Simulation summary

According to r2SCAN meta-GGA, Y₅Sc in Cmmm, No. 65 has a volume of the unit cell of 386.5 Å³ and a number of formula units Z of 2.
At the DFT (PBE) level, Ba2PdTeO6 in Fm-3m shows a unit cell volume of 580.0 Å³ and a number of atoms in the cell of 40.
At the DFT-LDA level, spinel CdAl₂S₄ in Fd-3m, No. 227 shows a volume of the unit cell of 1057 Å³ and a number of atoms in the cell of 56.
At the r2SCAN meta-GGA level, CsCuSnF₆ in P312, No. 149 shows a conventional cell volume (9 atoms) of 179.9 Å³.
According to r2SCAN+rVV10, ZnTiN2 in Pna21 has a cell volume of 189.9 Å³ and a number of atoms in the cell of 16.
At the DFT (PBE) level, Sr₃SnTi₂O₉ in P4/mmm, No. 123 shows a unit-cell volume (Z = 1) of 191.4 Å³ and a volume per atom of 12.76 Å³.
At the r2SCAN meta-GGA level, Ba₆AgInN₂ in P-6m2, No. 187 shows a volume of the conventional unit cell of 354.0 Å³ and a number of formula units Z of 1.
According to B3LYP, schreibersite (Fe₃P) has a unit cell volume of 410.6 Å³ and a number of formula units Z of 8.
At the DFT-LDA level, YFe2SiGe in I4mm shows a unit cell volume (Z = 2) of 146.0 Å³.
According to r2SCANh, CdZnSi₂As₄ in I-4, No. 82 has a cell volume of 361.3 Å³ and a number of atoms in the cell of 16.
According to r2SCAN meta-GGA, Li2YSbS4 in Imma has a volume of the unit cell (Z = 4) of 659.2 Å³ and a volume per atom of 20.60 Å³.
According to RPBE, SnSi₅ in P3m1, No. 156 has a volume of the conventional unit cell of 139.4 Å³ and a number of atoms in the cell of 6.
At the DFT (PBEsol) level, MnCoSb4 in P2/m shows a unit cell volume of 121.5 Å³, a number of formula units Z of 1 and a volume per atom of 20.25 Å³.
According to MACE-MPA-0 (machine-learned potential), TiReFeCo in P4mm, No. 99 (remark: doubtful: it relaxed to a cell whose proportions differ from the given one's by over 8%) has a conventional cell volume of 52.29 Å³ and a number of atoms in the cell of 4.
At the r2SCAN meta-GGA level, TiMnSn4 in P6222 shows a unit-cell volume (Z = 3) of 392.8 Å³.
According to DFT (PBEsol), BaCaZr₂O₆ in P4/mmm, No. 123 has a unit cell volume (10 atoms) of 142.0 Å³ and a volume per atom of 14.20 Å³.